First-principles data

orthorhombic InFeO3 [Pnma, orthorhombic], double counting: following, bands: pbesol, kelvin: 600, wavelength: 633 / PBEsol+DMFT at 600 K with no U on the anions (remark: as a metal, which may be false) / paramagnetic-phase gap from DMFT optics: 0.0 eV / reflectance at a wavelength of 633 nm from dynamical mean-field theory: 16 % / optical absorption coefficient α at λ = 633 nm (DMFT): 2.5 per μm / DMFT optical conductivity integrated up to 0.5 eV, normalized to the band-structure value: 3 % / solar absorptance αs of the smooth metallic surface (DMFT): 84 % / visible light transmittance of a 10 nm metal film (DMFT): 87 %